Computed values

copper metasilicate (space group Pmma) was studied in DFT (r2SCAN), where its band gap of the r2SCAN run from which G0W0 starts equals 1.66 eV.